Task: estimate the DFT-r2SCAN result for GaAlSTeSe [No. 1] (-0.5% (100) biaxial strain).
Answer: maximum first-shell Ga–neighbour separation r_max 2.654 Å and lattice strain Δd/d_0 of the (100) planes 0.177 %